First-principles data

MgCdZnO3 in R3m by SevenNet-l3i5+D3(BJ) (machine-learned potential) -> lowest zone-center optical phonon frequency (negative if imaginary) 55.33 1/cm
Mo3S3Se2Te in Cm, (001) biaxial strain, ε = -0.75% by MACE-MPA-0+D3(BJ) (machine-learned potential) -> lowest zone-center optical phonon frequency (negative if imaginary) 98.26 1/cm
double perovskite Sr2AlTaO6 in Fm-3m, ε_[001] = +1.2%, uniaxial by GGA-PBEsol -> lowest zone-center optical phonon frequency (negative if imaginary) -63.15 1/cm
RuNO2F6 in Cmmm by r²SCAN+D3(BJ) -> lowest zone-center optical phonon frequency (negative if imaginary) -26.91 1/cm
HfSnO4 in P-421m by r²SCAN -> lowest zone-center optical phonon frequency (negative if imaginary) 101.6 1/cm, κ_lat ⊥ c at 300 K 19.71 W m-1 K-1
KZn2InSe4 in I222 by PET-OMat-S+D3(BJ) (machine-learned potential) -> lowest zone-center optical phonon frequency (negative if imaginary) -55.15 1/cm
InGaSTe2 in Cc by r²SCAN+D3(BJ)-ATM -> lowest zone-center optical phonon frequency (negative if imaginary) 39.57 1/cm, average electronic part of the relative permittivity 7.435, directionally averaged long-wavelength refractive index 2.727
Ca2MgTe3 in Cc by GGA-PBEsol -> lowest zone-center optical phonon frequency (negative if imaginary) 22.76 1/cm, average electronic part of the relative permittivity 4.722, directionally averaged long-wavelength refractive index 2.173
Cu2GeS2Te in Imm2, -1% uniaxial strain along [010] by GGA-PBEsol -> lowest zone-center optical phonon frequency (negative if imaginary) 66.77 1/cm
RbK4CuO2Te in P4/mmm, on the lattice of RbK4CuO2Se by GGA-PBEsol -> lowest zone-center optical phonon frequency (negative if imaginary) 66.02 1/cm
Sr2Ag2HfSe5 in C2/m by PET-MAD-S 1.6 (machine-learned potential) -> lowest zone-center optical phonon frequency (negative if imaginary) 10.13 1/cm
Ca4Zn in I4/mmm by GGA-PBEsol -> lowest zone-center optical phonon frequency (negative if imaginary) 67.52 1/cm
epsilon-TiO, (0001) biaxial strain, ε = +4.5% by PET-OMat-S (machine-learned potential) -> lowest zone-center optical phonon frequency (negative if imaginary) 213.7 1/cm
B2PAs in P-4m2, (100) biaxial strain, ε = -1.5% by PET-OMat-S (machine-learned potential) -> lowest zone-center optical phonon frequency (negative if imaginary) 253.0 1/cm
AgCuAl3 in I4mm by HSE -> lowest zone-center optical phonon frequency (negative if imaginary) 39.37 1/cm
Al3B2As5 in R3m by PET-OMat-S (machine-learned potential) -> lowest zone-center optical phonon frequency (negative if imaginary) 53.03 1/cm
InGa4Sb2As3 in R3m by PET-OMat-S (machine-learned potential) -> lowest zone-center optical phonon frequency (negative if imaginary) 31.47 1/cm, mean phonon thermal conductivity κph at a temperature of 300 K 5.471 W m-1 K-1, κ_lat ⊥ c at 300 K 6.606 W m-1 K-1, average lattice thermal conductivity of the isotopically pure crystal at 300 K 5.528 W m-1 K-1
TaVTi4Ga2 in I4/mmm, -1% biaxial strain in the (001) plane by r²SCAN -> lowest zone-center optical phonon frequency (negative if imaginary) 91.50 1/cm
HfVSe2Te2 in P2/m by r²SCAN+D3(BJ) -> lowest zone-center optical phonon frequency (negative if imaginary) 72.65 1/cm
Cu2In4SbAsTe4 in C222 by r²SCAN -> lowest zone-center optical phonon frequency (negative if imaginary) 41.06 1/cm
Si4GeSn3 in Pmm2, at 0.5 GPa by GGA-PBEsol -> lowest zone-center optical phonon frequency (negative if imaginary) 60.09 1/cm
RuAl5 in P4/mmm by GGA-PBEsol -> lowest zone-center optical phonon frequency (negative if imaginary) 100.2 1/cm
RhAg4 in I4/m, -2.4% uniaxial strain along [001] by r²SCAN -> lowest zone-center optical phonon frequency (negative if imaginary) 106.1 1/cm
CdBr3 in C2 by HSE12 -> lowest zone-center optical phonon frequency (negative if imaginary) 18.47 1/cm
Na2Ga2OSe3 in C2, +1% uniaxial strain along [010] by r²SCAN -> lowest zone-center optical phonon frequency (negative if imaginary) 62.14 1/cm, average electronic part of the relative permittivity 4.719, directionally averaged long-wavelength refractive index 2.172
BaSr2CaSe4 in Cmmm, (010) biaxial strain, ε = +1.5% by r²SCAN -> lowest zone-center optical phonon frequency (negative if imaginary) 64.85 1/cm, average electronic part of the relative permittivity 4.793, directionally averaged long-wavelength refractive index 2.189
MgMn3Hg2Te6 in C2 by PET-OMat-S (machine-learned potential) -> lowest zone-center optical phonon frequency (negative if imaginary) 23.14 1/cm
InGa4P2Sb3 in R3m, pressure: 4 GPa by PET-MAD-S 1.6 (machine-learned potential) -> lowest zone-center optical phonon frequency (negative if imaginary) 33.35 1/cm
Zn2SnSiP4 in I-4 by r²SCAN -> lowest zone-center optical phonon frequency (negative if imaginary) 97.22 1/cm, mean phonon thermal conductivity κph at a temperature of 300 K 27.11 W m-1 K-1, κ_lat ⊥ c at 300 K 27.75 W m-1 K-1, lattice thermal conductivity parallel to c (300 K) 25.84 W m-1 K-1, average lattice thermal conductivity of the isotopically pure crystal at 300 K 28.65 W m-1 K-1
ZrPdNiSi2 in I-4m2 by HSE -> lowest zone-center optical phonon frequency (negative if imaginary) 106.3 1/cm
monoclinic Cu2GeS3, (001) biaxial strain, ε = +1.5% by r²SCAN -> lowest zone-center optical phonon frequency (negative if imaginary) 65.68 1/cm
Al3BN2P2 in P-4m2 by optB88-vdW -> lowest zone-center optical phonon frequency (negative if imaginary) 176.9 1/cm